Crystal & Symmetry & Case & Functional & Result \\
\hline
MgAlO$_{5}$P & P2$_{1}$/c, #14 & (1 0 0) surface plane, Mg-terminated, with O beneath & r2SCAN & outward relaxation of surface Mg atoms relative to the slab center -1.43 Å \\
WSr$_{2}$O$_{5}$ & Pnma, #62 & (1 0 1) surface plane, terminated by 2 O, with Sr beneath & r2SCAN & outward relaxation of surface O atoms relative to the slab center -0.08 Å \\
RhMgDy$_{4}$ & F$\bar{4}$3m, #216 & (1 1 0) surface plane, Mg-terminated, with Rh, 5 Dy and Dy$_{6}$Mg$_{2}$Rh$_{2}$ beneath & r2SCAN & outward relaxation of surface Mg atoms relative to the slab center -0.08 Å \\
AuLi$_{2}$Ge & F$\bar{4}$3m, #216 & (1 0 0) surface plane, terminated by a half layer of LiAu, with LiGe beneath & r2SCAN & outward relaxation of surface Li atoms relative to the slab center 0.04 Å; outward relaxation of surface Au atoms relative to the slab center -0.52 Å \\
CoSc$_{2}$Si$_{2}$ & C2/m, #12 & (2 0 $\bar{1}$) surface plane, Sc-terminated, with ScSi beneath & r2SCAN & outward relaxation of surface Sc atoms relative to the slab center -0.16 Å \\
ZnAg$_{2}$ & I4/mmm, #139 & (0 0 1) surface plane, Ag-terminated, with Zn beneath & r2SCAN & outward relaxation of surface Ag atoms relative to the slab center -0.03 Å \\
L21 InCu$_{2}$Sc & - & (1 0 0) surface plane, terminated by a half layer of Cu, with ScIn beneath & r2SCAN & outward relaxation of surface Cu atoms relative to the slab center -0.22 Å \\
Ga$_{4}$Sr$_{2}$Ba & Immm, #71 & (0 1 3) surface plane, Sr-terminated, with Ga beneath & r2SCAN & outward relaxation of surface Sr atoms relative to the slab center -0.27 Å \\
Sn$_{2}$H$_{3}$CPO$_{3}$Cl$_{2}$ & P$\bar{1}$, #2 & (0 1 0) surface plane, H-terminated, with H, HC and SnPOCl beneath & r²SCAN+rVV10 & outward relaxation of surface H atoms relative to the slab center 0.08 Å \\
Ca$_{4}$CN$_{4}$ & Pnma, #62 & (0 0 1) surface plane, Ca-terminated, with N beneath & r2SCAN & outward relaxation of surface Ca atoms relative to the slab center -0.07 Å \\
RuAsTe & P21/c & (001) surface, ending in Te over As & r2SCAN & outward relaxation of surface Te atoms relative to the slab center -0.02 Å \\
hexagonal Laves phase Cr$_{2}$Ta & - & (10$\bar{1}$0) surface plane, terminated by a half layer of Cr, with 2 Cr and Ta$_{2}$Cr beneath & r2SCAN & outward relaxation of surface Cr atoms relative to the slab center -0.15 Å \\
Rh$_{2}$Sc$_{3}$Y$_{2}$ & C2/m, #12 & (1 0 0) surface plane, terminated by a half layer of Sc, with Sc and YRh beneath & r2SCAN & outward relaxation of surface Sc atoms relative to the slab center -0.19 Å \\
cubic Laves phase Pt$_{2}$Eu & - & (1 0 0) surface plane, terminated by a half layer of Pt, with Eu beneath & r2SCAN & outward relaxation of surface Pt atoms relative to the slab center -0.21 Å \\
Rb4CdBr6 & R-3c & (11-20) surface, ending in 2 Rb over 2 Br & r²SCAN+rVV10 & outward relaxation of surface Rb atoms relative to the slab center -0.23 Å \\
MnSrF$_{6}$ & R$\bar{3}$, #148 & (0001) surface plane, terminated by a half layer of Sr, with 3 F beneath & r²SCAN+U & outward relaxation of surface Sr atoms relative to the slab center -1.61 Å \\